Computed values

Q: What does PBEsol give for Pa₃As₄ (I-43d)?
A: The cell volume V (28 atoms) is 605.1 Å³ and the volume per atom is 21.61 Å³.

Task: estimate the r2SCAN result for DyTa7O19 (P-6c2).
Answer: unit-cell volume (54 atoms) 664.2 Å³